Simulation summary

crystal; space group; system; method; result
HfTiF₆ (011̄2); R3̄m, no. 166; outermost layer F, subsurface HfTiF₄; r2SCAN+U; site-projected magnetic moment of the outermost Ti atoms 1.39 Bohr magnetons
AlCr3VS8; R3m; (11-20) surface, ending in half a plane of Cr2S4 over AlCrVS4; DFT-r2SCAN; "site-projected magnetic moment of the outermost Cr atoms 1.89 Bohr magnetons; site-projected magnetic moment of the outermost V atoms 1.43 Bohr magnetons"
FeF₃ (110); Pm3̄m, no. 221; outermost layer a half layer of FeF, subsurface 2 F; r2SCAN+U; site-projected magnetic moment of the outermost Fe atoms 3.82 Bohr magnetons
Ru₂O₅ (100); C2/c, no. 15; outermost layer O, subsurface Ru; DFT-r2SCAN; site-projected magnetic moment of the outermost Ru atoms 0.81 Bohr magnetons